r2SCAN+rVV10 predicts that Ba4Bi2Te in I-42d (temperature: 300) has a lattice thermal conductivity along c at 300 K by the Boltzmann equation in r2SCAN of 1.04 W/(m K).
r2SCAN+rVV10 predicts that Cs5InPb8 in R-3m (temperature: 300) has a lattice thermal conductivity along c at 300 K by the Boltzmann equation in r2SCAN of 0.19 W/(m K).